{"formula": "Y5Os4Ge10", "sg": "P4/mbm", "xc": "r²SCAN", "unit-cell volume [Å³]": 733.4, "number of atoms in the cell": 38}
{"formula": "Bi4SeTe5", "sg": "P2/m, #10", "xc": "PBE+D3(BJ)", "cell volume V [Å³]": 328.2, "number of formula units Z": 1, "volume per atom [Å³]": 32.82}